Formula; Symmetry; Method; Unit cell volume (16 atoms) [Å³]; Volume per atom [Å³]
Al4BiSb3; I-42m, #121; r²SCAN+rVV10; 477.0; 29.81